At the DFT (r2SCAN) level, Zn3RhNi2Zr3 (P-62m, #189) shows a N(EF) of 0.67 per eV per atom.